At the SCAN level, Mg2BiVN4 [I-4m2] (remark: another spin order may be lower) shows a magnetic moment of 1.44 μB/formula unit.

At the r2SCAN level, Se4 Sn1 Sr1 Zn1 [Ama2, orthorhombic] shows a magnetic moment of 0.00 μB/formula unit.

At the optPBE-vdW level, Fe3 Ni5 [Cmmm, orthorhombic] shows a magnetic moment of 10.87 μB/formula unit.

At the PBEsol level, Cu2 Mo1 O8 W1 [P-1, triclinic] shows a magnetic moment of 0.00 μB/formula unit.